Computed values

When orthorhombic Sr5In2As6 in Pbam is calculated with r²SCAN+rVV10, the shear modulus is 32.6 GPa, the Young's modulus is 79.6 GPa, the Poisson ratio is 0.22, the density is 5.05 g/cm³, the hydrostatic bulk modulus is 47.8 GPa and the universal anisotropy index is 0.07. When the (010) surface plane of orthorhombic NbSn in Cmcm (10.2 Å thick layer) is calculated with DFT-HSE06 (remark: doubtful: it includes the strain energy of another functional's geometry), the surface energy is 1.24 J/m². We ran DFT-HSE06 on hexagonal RbVBr3 in P6_3cm and found that its computed least direct gap is 4.16 eV. We ran DFT-r2SCAN on the (01-12) surface plane of 3R delafossite YCuO2 and found that its surface energy is 0.81 J/m².